crystal, symmetry, functional, remark, result
Ca5Ir2ICl, "Aea2, No. 41", r²SCAN, -, net magnetic moment per f.u. 0.00 μ_B
FeCoPt, "I4mm, No. 107", HSE, -, total spin moment 5.58 μB per formula unit
ZrMn2O6, "P-31m, No. 162", r²SCAN, not the ground state, magnetic moment 6.00 μB per formula unit
Na2LiAlF6, "Pna21, No. 33", r²SCAN+rVV10, -, magnetic moment 0.00 μB per formula unit
KZnPuO5, C2/c, r²SCAN, -, total magnetization 0.00 μB per formula unit
ZnTaF6, "R-3m, No. 166", HSE, -, magnetic moment per formula unit 0.00 μB
B2 CuTi, "Pm-3m, No. 221", LDA, -, total magnetic moment 0.43 μB per formula unit
Ca2RuH6, "Fm-3m, No. 225", r²SCAN, -, magnetic moment 0.00 μB/formula unit
CuGaCr4O8, "F-43m, No. 216", r²SCAN+U, -, total magnetic moment per formula unit 0.00 μB
Pb2VO2F5, "P-1, No. 2", r²SCAN, -, net moment per formula unit 0.00 μB
Li6MgNi7O16, P-1, r²SCAN, the magnetic order is undecided, magnetic moment per formula unit 0.00 μB
cubic perovskite potassium vanadium trifluoride, -, r²SCAN+U, -, magnetic moment per formula unit 0.00 μB
NiAs-type chromium antimonide, -, LDA, other calculations of this phase find no net moment, magnetic moment per formula unit 2.32 μB
Li2FeO3, "P31, No. 144", r²SCAN+U, -, total magnetic moment 4.00 μB per formula unit
K2Ba4SbAsO2, "Cmcm, No. 63", r²SCAN+rVV10, -, magnetic moment 0.00 μB per formula unit
HgZn2Si8P2, "P-3m1, No. 164", r²SCAN+rVV10, -, magnetic moment per formula unit 0.00 μB
YFe6Co6, "Immm, No. 71", GGA-PBE, -, total spin moment 24.10 μB/formula unit
ReFe3B2, "P6/mmm, No. 191", GGA-PBE, -, net moment 0.00 μB/formula unit
MnAu4Al, "C2/m, No. 12", r²SCAN, -, magnetic moment 0.00 μB/formula unit
Ca11Bi2O11, "C2/m, No. 12", rev-vdW-DF2, -, net magnetic moment per f.u. 0.00 μ_B
BaIn2UBr8, "P2/m, No. 10", r²SCAN+U, -, magnetic moment per formula unit 2.00 μB
V3Rh4Ga, "P21, No. 4", r²SCAN, -, total spin moment 0.00 μB/formula unit
SrSn(PO4)2, "C2/c, No. 15", HSE, -, net moment 0.00 μB/formula unit
Pd3SnH, "Pm-3m, No. 221", r²SCAN, -, net magnetic moment 0.00 μB per formula unit